[SevenNet-0 (machine-learned potential)] Ni4Sn3Bi (space group Cm): unit cell volume (16 atoms) = 286.8 Å³, volume per atom = 17.92 Å³
[DFT-r2SCAN] orthorhombic Au1 I1 Te2 (space group Pmma, #51): unit cell volume = 255.7 Å³, number of atoms in the cell = 8
[LAK] orthorhombic O1 P1 Sc1 Sr1 (space group Pmc2₁, #26): unit cell volume (Z = 2) = 194.7 Å³, volume per atom = 24.34 Å³
[DFT-r2SCAN] tetragonal C1 Hf4 N2 (space group I4̄m2, #119): unit cell volume = 189.8 Å³, number of formula units Z = 2
[DFT-r2SCAN] monoclinic Se4 Te2 W3 (space group C2/m, #12): unit cell volume = 893.5 Å³, number of formula units Z = 4
[optB88-vdW] monoclinic Pt1 S3 Se1 Sn1 (space group Cm, #8): unit cell volume = 275.6 Å³, number of formula units Z = 2
[PET-OMat-S (machine-learned potential)] orthorhombic tantalum niobium phosphide (TaNbP₂) (space group Imm2, #44): unit cell volume = 128.4 Å³, number of formula units Z = 2, volume per atom = 16.05 Å³
[DFT-r2SCAN] orthorhombic tin magnesium oxide (Sn₂MgO₃) (space group Cmm2, #35): unit cell volume = 427.5 Å³, number of atoms in the cell = 24
[DFT-r2SCAN] ScCoC2 (space group P4/nmm): unit cell volume = 79.92 Å³, number of atoms in the cell = 8
[BEEF-vdW] cubic elemental manganese (space group Im3̄m, #229): unit cell volume (2 atoms) = 21.65 Å³
[SevenNet-0 (machine-learned potential)] cubic indium tin tantalum oxide (InSn₂TaO₆) (space group Fm3̄m, #225): unit cell volume (40 atoms) = 561.6 Å³
[r2SCAN+rVV10] tetragonal bismuth scandium oxide (BiScO₄) (space group I4₁md, #109): unit cell volume (24 atoms) = 308.4 Å³